BN in F-43m, O on N's site next to a vacancy of N
functional: r²SCAN
remark: O_N–v_N can rearrange into a lower defect; v_N can rearrange into a lower defect
binding energy (energy released on pairing) for (O(N)-V(N))^{••} from O(N)^{•} + V(N)^{•}: -0.72 eV
binding energy (energy released on pairing) for (O(N)-V(N))^{×} from O(N)^{•} + V(N)′: 2.49 eV